DFT results

NbMoN2 (Pmma) / PBE / unit-cell volume 83.71 Å³ / number of atoms in the cell 8 / volume per atom 10.46 Å³
Ni3Se4O10Cl2 (C2/m, No. 12) / r2SCAN+U / unit-cell volume (Z = 2) 555.6 Å³ / volume per atom 14.62 Å³
ordered GaSb0.25P0.75 (P-43m, No. 215) / optB88-vdW / unit-cell volume 187.4 Å³ / number of atoms in the cell 8
SrInAlGe2 (P3m1, No. 156) / PET-MAD-S 1.6 (machine-learned potential) / unit-cell volume 125.4 Å³ / number of formula units Z 1 / volume per atom 25.08 Å³
Ge2SeS (P21/m) / r2SCAN+rVV10 / unit-cell volume 178.9 Å³ / number of formula units Z 2 / volume per atom 22.36 Å³
SnGe6C (Pm, No. 6) / r2SCAN / unit-cell volume (8 atoms) 168.1 Å³
Pt9MgAl2 (P-3m1, No. 164) / PET-OMat-S (machine-learned potential) / unit-cell volume (Z = 1) 182.2 Å³
Ti3GeC (Cmcm) / r2SCAN / unit-cell volume 277.0 Å³ / number of formula units Z 4
LiF2H (R-3m, No. 166) / PET-OMat-S (machine-learned potential) / unit-cell volume (hexagonal axes, Z = 3) 105.4 Å³ / volume per atom 8.787 Å³
Ta3WMo2 (Amm2) / PBEsol / unit-cell volume (Z = 2) 197.1 Å³
HfZrTi2O8 (Cm, No. 8) / r2SCAN / unit-cell volume 308.4 Å³ / number of formula units Z 2
BaSr2CaMg4Co4Cd8 (I4/mmm, No. 139) / MACE-MPA-0 (machine-learned potential) / unit-cell volume (40 atoms) 1013 Å³